DFT results

formula & space group & functional & unit-cell volume (8 atoms) [Å³] \\
\hline
LuAu3 & Pmmn, orthorhombic & r²SCAN & 152.2 \\